TmIr₃B (space group Pm-3m, #221) / GGA-PBE / unit cell volume (Z = 1) 74.05 Å³
TiMo₃S₈ (space group P-6m2, #187) / PBE+D3(BJ) / unit cell volume (Z = 1) 209.5 Å³
BaMgAu₂Sn (space group I-4m2, #119) / SevenNet-0 (machine-learned potential) / unit cell volume 264.0 Å³ / number of atoms in the cell 10
LiOH·H₂O (space group Pm, #6) / r²SCAN+rVV10 / unit cell volume (Z = 1) 44.28 Å³ / volume per atom 7.380 Å³
Ca₅Sn₂As₆ (space group P2/m, #10) / r²SCAN / unit cell volume (13 atoms) 337.5 Å³ / volume per atom 25.96 Å³
Mn₂Co₅ (space group C2/m, #12) / MEAM (force field) / unit cell volume (Z = 2) 159.4 Å³ / volume per atom 11.39 Å³
LuYAg₆ (space group R-3m, #166) / MACE-MPA-0 (machine-learned potential) / unit cell volume (hexagonal axes) 493.4 Å³ / number of formula units Z 3
MnNi₆As (space group Fm-3m, #225) / r²SCAN / unit cell volume (Z = 4) 358.4 Å³
Rh₂CoAl₃ (space group P4/mmm, #123) / MACE-MPA-0 (machine-learned potential) / unit cell volume (6 atoms) 77.47 Å³
Cu2B2SSe3 (space group Pc) / HSE / unit cell volume 259.0 Å³ / number of formula units Z 2
Ta₂RuCu (space group I4/mmm, #139) / r²SCAN / unit cell volume 121.6 Å³ / number of formula units Z 2
HgZnSSe (space group P6₃mc, #186) / GGA-PBEsol / unit cell volume 191.2 Å³ / number of formula units Z 2
Ga₂Al₅P₄Sb₃ (space group R3m, #160) / PET-MAD-S 1.6 (machine-learned potential) / unit cell volume (hexagonal axes) 1009 Å³ / number of formula units Z 3 / volume per atom 24.02 Å³
Pb₂LaF₇ (space group I4/mmm, #139) / r²SCAN+rVV10 / unit cell volume 298.8 Å³ / number of formula units Z 2
BaCuScSe₃ (space group P2₁/m, #11) / GGA-PBEsol / unit cell volume 288.8 Å³ / number of atoms in the cell 12
Sr₂LaCoO₅ (space group Pmma, #51) / r²SCAN+U / unit cell volume 1013 Å³ / number of atoms in the cell 72
antifluorite Mg₂Si / r²SCAN+rVV10 / unit cell volume 253.3 Å³ / number of formula units Z 4 / volume per atom 21.11 Å³
TiMo₃Ge₈ (space group Pm, #6) / PET-MAD-S 1.6 (machine-learned potential) / unit cell volume (12 atoms) 189.4 Å³
HfRh (space group Pmma) / HSE / unit cell volume (4 atoms) 69.39 Å³ / volume per atom 17.35 Å³
rock-salt LaTe (space group Fm-3m) / GGA-PBE / unit cell volume (8 atoms) 272.7 Å³ / volume per atom 34.09 Å³
GaBO2S (space group Ima2) / GGA-PBEsol / unit cell volume (Z = 4) 266.9 Å³ / volume per atom 13.34 Å³
ScBi₂S₄Cl (space group C2/m, #12) / PET-OMat-S (machine-learned potential) / unit cell volume (Z = 2) 404.2 Å³
Ca₂Ag₆Zn (space group P-3m1, #164) / r²SCAN+D3(BJ)-ATM / unit cell volume (Z = 1) 182.0 Å³ / volume per atom 20.22 Å³
WZrSSe₃ (space group P3m1, #156) / PBE+D3(BJ) / unit cell volume 127.5 Å³ / number of atoms in the cell 6
Ca₃SiSe₅ (space group P2₁/m, #11) / r²SCAN / unit cell volume 2020 Å³ / number of formula units Z 8
Zr₅ZnSb₂ (space group I4/mcm, #140) / r²SCAN / unit cell volume 684.2 Å³ / number of formula units Z 4
GdMnO3 (space group Pnma) / r²SCAN+rVV10 / unit cell volume (Z = 4) 229.2 Å³
K₂PdSe₂ (space group C2/m, #12) / r²SCAN+rVV10 / unit cell volume (10 atoms) 282.0 Å³
AgSbS (space group Pnma, #62) / r²SCAN / unit cell volume (Z = 4) 325.2 Å³
PbSn₂ZnSe₄ (space group P2/m, #10) / PET-OMat-S (machine-learned potential) / unit cell volume 210.8 Å³ / number of formula units Z 1 / volume per atom 26.36 Å³
LaAuO₂ (space group R-3m, #166) / GGA-PBE / unit cell volume (hexagonal axes, 12 atoms) 237.3 Å³
In2GaSb2As (space group Imm2) / GGA-PBEsol / unit cell volume 363.5 Å³ / number of atoms in the cell 12 / volume per atom 30.29 Å³